First-principles data

| Compound | Symmetry | Method | Result | experiment |
|---|---|---|---|---|
| Tl3CdNp2O9 | P-3m1 | DFT (r2SCAN) | ab-plane effective electron mass 20 m0; electron effective mass along the c axis 16 m0 | - |
| Ga4PBiSb2 | Pmm2 | DFT (r2SCAN) | density of states within about 0.2 eV of the Fermi energy 0.020 states/eV per atom | - |
| La6As5F | C2/m | r2SCAN+rVV10 | ε2^inter(0.5 eV) 11; ε2^inter(0.75 eV) 3.5; ε2^inter(1 eV) 1.5; ε2^inter(1.25 eV) 0.92; ε2^inter(1.5 eV) 0.99; ε2^inter(2 eV) 5.4 | - |
| BaZnSn2F8 | P-1 | r2SCAN+rVV10 | Ba 5p PDOS per atom integrated over occupied states 5.9; centroid of the occupied Ba 5p PDOS (E_VBM = 0) -11.15 eV; Zn 3d PDOS per atom integrated over occupied states 9.9; centroid of the occupied Zn 3d PDOS (E_VBM = 0) -4.83 eV; Sn 5s PDOS per atom integrated over occupied states 1.7; centroid of the occupied Sn 5s PDOS (E_VBM = 0) -3.44 eV | - |
| Ca2NpF8 | I4/mmm | DFT (r2SCAN) | splitting between the top valence band and the next same-spin band 0.00 eV; energy distance to the opposite-spin VBM 2.56 eV | - |
| Fe2Co5Ir | I4/mmm | DFT (r2SCAN) | ΔEf -0.09 eV per atom | - |
| La3Bi5O12 | I-43m | DFT (r2SCAN) | rate of change of the top mode's frequency with pressure 4.2 cm-1/GPa; mode gamma of the highest-energy phonon 0.37; lowest mode Grüneisen constant from 50 cm-1 upwards 0.1; bulk modulus B 56 GPa | - |
| CsCr3O8 | Pnma | r2SCAN+U | splitting between the top valence band and the next same-spin band 0.00 eV | - |
| Ga2Al7As9 | P6_3cm | HSEsol | theoretical smallest direct gap 2.18 eV; theoretical band gap with SOC 2.06 eV; density ρ 4.12 g/cm3; energy above the lowest-energy combination of other phases 3 meV atom⁻¹ | - |
| rhombohedral KNbO3 | - | PET-OMAD-S+D3(BJ) (machine-learned potential) | min. optical phonon freq. at Γ (imag. as negative) 161.1 cm-1; average lattice thermal conductivity at room temperature 9.180 W/(m·K); κL perpendicular to c at room temperature 9.283 W/(m·K); c-axis κ_lat at room temperature 8.976 W/(m·K); average κL at room temperature (isotopically pure) 9.227 W/(m·K) | KNbO3 (orthorhombic, Amm2): thermal conductivity 4 W/(m K) |
| CrIr3 | Pm-3m | AM05 | density of states within about 0.2 eV of the Fermi energy 0.711 states/eV per atom; mean Fermi velocity ⟨vF⟩ 5.794 10⁵ m/s; spin polarisation in the vicinity of the Fermi level 38.69 %; highest spin magnetic moment among all atomic sites 1.554 μB | - |
| Nb2GaB | P6_3/mmc | DFT (r2SCAN) | DOS at the Fermi level 0.24 per eV per atom | - |